formula	symmetry	system	method	remark	result
Na3BO3 (trisodium borate)	P63/m	-	r2SCAN	-	D_calc 2.51 g/cm3; decomposition energy (negative if stable) 30 meV/atom; cohesive energy of the solid 4.68 eV/atom
TiNbOs	Cmcm	(011) surface plane	r2SCAN	-	work function 3.84 eV
wurtz-stannite AgCd2GaSe4	-	at T = 300 K	r2SCAN+rVV10	-	cubic-to-harmonic force ratio in percent at classical thermal displacements 23; four-phonon percentage of the total scattering rate of heat-carrying phonons 29; Wigner coherence term as a percentage of total κL 10
Sr2Bi2O7	C2/m	-	MS2	doubtful: it includes the strain energy of another functional's geometry	formation energy -1.62 eV/atom